First-principles data

Formula; Symmetry; Method; Remark; Result
IrIn3; #136; DFT (r2SCAN); -; "cell volume 359.8 Å³; number of atoms in the cell 16; volume per atom 22.49 Å³"
Mg4In3Ga; #123; PET-OMat-S (machine-learned potential); -; "unit-cell volume 179.7 Å³; number of formula units Z 1"
Ba2TeO5; #15; r2SCANh; -; "cell volume V 506.6 Å³; number of atoms in the cell 32; volume per atom 15.83 Å³"
chalcopyrite MgSiN2; #122; DFT (PBEsol); -; "volume of the unit cell 169.8 Å³; number of formula units Z 4"
Ca2Ir3Si5; #15; DFT (r2SCAN); -; unit cell volume (40 atoms) 661.6 Å³
TiTaFeCoAs2; #25; DFT (r2SCAN); -; "unit cell volume 265.7 Å³; number of atoms in the cell 18"
ScGa2Al3N6; #1; DFT (PBEsol); doubtful: it relaxed to a cell whose proportions differ from the given one's by over 8%; "unit cell volume 136.1 Å³; number of formula units Z 1"
tetragonal YC2; #139; DFT (r2SCAN); -; conventional cell volume (Z = 2) 83.58 Å³
NaFe6Ge6; Immm; DFT (r2SCAN); -; "unit-cell volume (Z = 2) 361.4 Å³; volume per atom 13.90 Å³"
SrIn2; #194; PET-OMAD-S (machine-learned potential); -; "cell volume V 172.0 Å³; number of formula units Z 2; volume per atom 28.67 Å³"
SnPb4Si; #156; MACE-MPA-0 (machine-learned potential); -; "cell volume 441.6 Å³; number of atoms in the cell 12"
Pb3CdSnS5; #160; DFT (PBEsol); -; "unit cell volume (hexagonal axes) 721.1 Å³; number of atoms in the cell 30; volume per atom 24.04 Å³"